First-principles data

compound  space group  method  450 nm reflectance [%]  550 nm reflectance [%]  633 nm reflectance [%]  650 nm reflectance [%]
Li2ZrSnSe4  P2/m  r²SCAN  31  30  38  39
tetragonal AgMn2Ti3  P4/mmm  r²SCAN  59  60  54  53
Zr4Co4Si7  I4/mmm  r²SCAN  45  45  46  47
tetragonal AlInCu2Rh2Ti2  P-4m2  r²SCAN  46  49  52  53
rhombohedral Ni3Gd  R-3m  r²SCAN  56  60  63  63
Ba3CaAg4  P4/mmm  r²SCAN  48  42  34  35
hexagonal InV3Sb5  P6/mmm  r²SCAN+rVV10  50  46  50  51
CaGa2Si2  P-3m1  r²SCAN  56  47  49  49
Ca4PtAg  P4/mmm  r²SCAN  69  79  72  71
tetragonal Pd9Y2Ca  P4/mmm  r²SCAN  52  49  41  41
orthorhombic PtIrZr2  Amm2  r²SCAN  51  52  52  52
tetragonal Zn2TaTi  P4/mmm  r²SCAN  49  50  49  50
cubic Ir7Nb  Fm-3m  r²SCAN  67  69  69  68
Ca3Zn2Sn  Cmmm  r²SCAN  51  59  61  61
tetragonal MgCa14Sr  P4/mmm  r²SCAN  69  79  80  80
cubic RhScBa2O6  Fm-3m  r²SCAN  13  9  24  26